First-principles data

| formula | symmetry | system | method | linear thermal expansion coefficient at room temperature from molecular dynamics with a universal interatomic potential [×10⁻⁶ K⁻¹] |
|---|---|---|---|---|
| Zr₇B₁₀N₂ | #166 | temperature: 1200 | PET-MAD, by classical dynamics at 300 K | 7.7 |
| U₈C₇As₄ | #10 | temperature: 1200 | PET-OMat, by classical dynamics at 300 K | 9.7 |
| Lu3Pt5Al6 | Immm | temperature: 1600 | PET-MAD, by classical dynamics at 300 K | 13.3 |
| AlPt₂Sc | #194 | temperature: 1600 | PET-MAD, by classical dynamics at 300 K | 12.3 |